Calculated properties

Crystal  Symmetry  Case  Method  Mean electron effective mass [electron masses]  measured
orthorhombic BiGaS3  Ama2  -  r2SCAN+rVV10  0.35  -
rhombohedral Al3SbO7  R3m  at the lattice parameters of Al3PO7  HSE06 hybrid DFT  0.57  -
fcc Ar  Fm-3m  -  sX-LDA  0.56  electron mass 0.5 m_e (solid, from Wannier series of Xe impurity, impurity exciton spectra)
monoclinic CaZrHf2O7  C2  -  HSE06 hybrid DFT  0.50  -